First-principles data

Formula; Symmetry; Functional; Calculated band gap [eV]
C1 Ca1 Cl2 N2 Yb1; Cm, #8; HSE; 3.20
Na8HfO6; R-3; HSE; 4.25